{"compound": "InGa2Al2As5 (indium gallium aluminum arsenide)", "space_group": "Cm, No. 8", "method": "GGA-PBEsol", "unit cell volume [Å³]": 487.7, "number of formula units Z": 2}